formula & method & result \\
\hline
Hf2Te(100) grown on calcium chromate (101) & r2SCAN+rVV10 & shortest distance across the interface 2.00 Å; interface dipole (ID) 0.69 eV \\
PaAs2(101) grown on indium monosulfide (010) & r2SCAN+rVV10 & shortest distance across the interface 2.56 Å; interface dipole (ID) -0.74 eV \\
β-W(100) grown on zinc oxide (10-10) & r2SCAN+rVV10 & shortest distance across the interface 1.88 Å; interface dipole (ID) -0.148 eV \\
platinum(111) grown on Si2CN4(100) & r2SCAN+rVV10 & shortest distance across the interface 2.03 Å; interface dipole (ID) 0.235 eV \\
titanium disilicide (010) [Cmcm] grown on titanium cobalt antimonide (110) & r2SCAN+rVV10 & shortest distance across the interface 2.46 Å; interface dipole (ID) 0.304 eV \\
Pt3Te4(0001) grown on LiAlGe(110) & r2SCAN+rVV10 & shortest distance across the interface 2.67 Å; interface dipole (ID) 0.911 eV \\
ruthenium dioxide (110) grown on niobium arsenide (001) & r2SCAN+rVV10 & shortest distance across the interface 1.84 Å \\
Fm-3m LaH2(110) on F-43m GaAs(110) & r2SCAN+rVV10 & shortest distance across the interface 2.73 Å; interface dipole (ID) -2.47 eV \\
I41md NbP(101) on P3121 BaZnO2(10-10) & r2SCAN+rVV10 & shortest distance across the interface 1.94 Å; interface dipole (ID) 2.62 eV \\
lanthanum monoselenide (100) grown on yttrium fluoride (010) & r2SCAN+rVV10 & shortest distance across the interface 2.58 Å; interface dipole (ID) -0.07 eV \\
trigonal silica(01-11) grown on copper aluminum ditelluride (110) & r2SCAN+rVV10 & shortest distance across the interface 1.72 Å \\
tungsten disilicide (001) grown on MgSe2(100) & r2SCAN+rVV10 & shortest distance across the interface 2.40 Å; interface dipole (ID) 0.08 eV \\
Ti3InN(100) grown on magnesium germanium phosphide (001) & r2SCAN+rVV10 & shortest distance across the interface 2.34 Å \\
molybdenum phosphide (0001) grown on GST124(0001) & r2SCAN+rVV10 & shortest distance across the interface 2.67 Å; interface dipole (ID) -0.14 eV \\
P3221 SiO2(10-10) on P42/mnm SnO2(100) & r2SCAN+rVV10 & shortest distance across the interface 1.66 Å \\
hafnium diboride (10-11) grown on BST50(100) [perovskite (110)] & r2SCAN+rVV10 & shortest distance across the interface 1.50 Å; interface dipole (ID) 0.62 eV \\
ditantalum silicide (112) grown on aluminum carbide (0001) & r2SCAN+rVV10 & shortest distance across the interface 2.20 Å; interface dipole (ID) 0.88 eV \\
zirconium disilicide (001) grown on SrNb6O16(010) & r2SCAN+rVV10 & shortest distance across the interface 1.67 Å; interface dipole (ID) -0.83 eV \\
Zr3Te(100) grown on calcium fluoride (110) & r2SCAN+rVV10 & shortest distance across the interface 2.23 Å; interface dipole (ID) 1.78 eV \\
zirconium silicon sulfide (001) grown on silver gallium selenide (101) & r2SCAN+rVV10 & shortest distance across the interface 2.71 Å; interface dipole (ID) -0.09 eV \\
niobium(110) grown on perovskite calcium stannate (001) & r2SCAN+rVV10 & shortest distance across the interface 2.07 Å; interface dipole (ID) 1.34 eV \\
platinum silicide (100) grown on Bi4Te3(10-11) & r2SCAN+rVV10 & shortest distance across the interface 2.56 Å; interface dipole (ID) 0.50 eV \\
palladium(100) grown on zirconium silicate (110) & r2SCAN+rVV10 & shortest distance across the interface 2.15 Å; interface dipole (ID) 0.01 eV \\
Aem2 Ta3S2(010) on Pnma SrTa2O6(100) & r2SCAN+rVV10 & shortest distance across the interface 2.10 Å; interface dipole (ID) 0.674 eV \\
copper(110) grown on indium arsenide (110) & r2SCAN+rVV10 & shortest distance across the interface 2.45 Å; interface dipole (ID) 0.216 eV \\
Fm-3m Ir(110) on P-3m1 SrMg2Sb2(10-11), fit 2 & r2SCAN+rVV10 & shortest distance across the interface 2.56 Å; interface dipole (ID) 1.74 eV \\
Fm-3m Pt(110) on Amm2 KNbO3(010) & r2SCAN+rVV10 & shortest distance across the interface 1.99 Å; interface dipole (ID) 0.921 eV \\
silver(111) grown on Ba2ZnBi2(010) & r2SCAN+rVV10 & shortest distance across the interface 3.01 Å; interface dipole (ID) 1.95 eV \\
YMg(111) grown on SiC2N4(111) & r2SCAN+rVV10 & shortest distance across the interface 2.22 Å \\
gallium antimonide (100) grown on InGaSb2(001) [zincblende (100)], lattice match 4 & r2SCAN+rVV10 & minimum film–substrate interatomic distance 2.67 Å \\
titanium diselenide (0001) grown on gallium(II) sulfide (0001) & r2SCAN+rVV10 & shortest distance across the interface 3.71 Å; interface dipole (ID) 0.113 eV \\
Zr3Te(110) grown on Ba4Sb2O(001) & r2SCAN+rVV10 & shortest distance across the interface 2.83 Å; interface dipole (ID) 1.04 eV \\